Mn4AuGaC2 (space group #187); r²SCAN; maximum integrated spin magnetization within an atomic sphere 2.70 μB; average spin splitting within 1 eV below the valence band maximum 0.032 eV; mean spin-splitting energy over the first 1 eV of the unoccupied bands 0.023 eV; maximum current spin polarization 0.0 %; energy of the most stable non-altermagnetic spin configuration with respect to the most stable altermagnetic one 3.1 meV per magnetic atom
Cr3B7O13Br (space group #219); r²SCAN+U; maximum integrated spin magnetization within an atomic sphere 3.16 μB; average spin splitting within 1 eV below the valence band maximum 0.002 eV; mean spin-splitting energy over the first 1 eV of the unoccupied bands 0.00 eV; energy of the most stable non-altermagnetic spin configuration with respect to the most stable altermagnetic one 5.6 meV per magnetic atom
Ca2MnAlS5 (space group Cmc21); r²SCAN; maximum integrated spin magnetization within an atomic sphere 3.72 μB; energy of the most stable non-altermagnetic spin configuration with respect to the most stable altermagnetic one -52 meV per magnetic atom
MgFe2B6 (space group #71); r²SCAN; maximum integrated spin magnetization within an atomic sphere 1.25 μB
WCo6Al5 (space group #65); r²SCAN; maximum integrated spin magnetization within an atomic sphere 1.05 μB
Fr2KPbF6 (space group #225); r²SCAN; maximum integrated spin magnetization within an atomic sphere 0.17 μB
CrMn3Pd12 (space group #123); r²SCAN; maximum integrated spin magnetization within an atomic sphere 4.22 μB
NaYNiWO6 (space group #4); r²SCAN+U; maximum integrated spin magnetization within an atomic sphere 1.70 μB; energy of the most stable non-altermagnetic spin configuration with respect to the most stable altermagnetic one -4.3 meV per magnetic atom
Y2FeCoGe2C (space group #8); r²SCAN; maximum integrated spin magnetization within an atomic sphere 1.62 μB
Ti2Co2Sn (space group #65); r²SCAN; maximum integrated spin magnetization within an atomic sphere 0.91 μB
Ti5NbMn4 (space group P4/mmm); r²SCAN; maximum integrated spin magnetization within an atomic sphere 2.20 μB
MnNiIrGa (space group #119); r²SCAN; maximum integrated spin magnetization within an atomic sphere 3.66 μB
CoRh6Ir (space group #123); r²SCAN; maximum integrated spin magnetization within an atomic sphere 2.20 μB
Fe(H2PO4)2·2H2O (space group P21/c); r²SCAN+U+rVV10; maximum integrated spin magnetization within an atomic sphere 3.51 μB; average spin splitting within 1 eV below the valence band maximum 0.000 eV; mean spin-splitting energy over the first 1 eV of the unoccupied bands 0.004 eV; energy of the most stable non-altermagnetic spin configuration with respect to the most stable altermagnetic one -0.1 meV per magnetic atom
maricite-type NaFePO4; r²SCAN+U; maximum integrated spin magnetization within an atomic sphere 3.40 μB; energy of the most stable non-altermagnetic spin configuration with respect to the most stable altermagnetic one -4.4 meV per magnetic atom
Ba4GdTc3O12 (space group #12); r²SCAN; maximum integrated spin magnetization within an atomic sphere 6.82 μB